DFT results

When Tl3NbSe2S2 (Fmm2) is calculated with r2SCAN+rVV10, the average electron effective mass is 1.30 m0.
When TaYB4 (P6/mmm) is calculated with r²SCAN, the V/N is 10.3 A^3/atom.
When silver subfluoride (Ag2F) (P-3m1) is calculated with r²SCAN, the shear modulus μ is 21.9 GPa, the Young's modulus is 61.1 GPa, the Poisson's ratio (μ) is 0.39, the calculated density is 8.77 g/cm3, the K is 90.2 GPa and the A_U is 1.9. In experiments on it, the density is 8.78 g/cm³ (calculated from crystal structure, X-ray density).
We ran r²SCAN on a substitutionally disordered alloy of CoNiB (I4/mcm) and found that its mean abs. μ_spin in Ni spheres is 0.22 Bohr magnetons and its mean abs. μ_spin in Co spheres is 1.42 Bohr magnetons.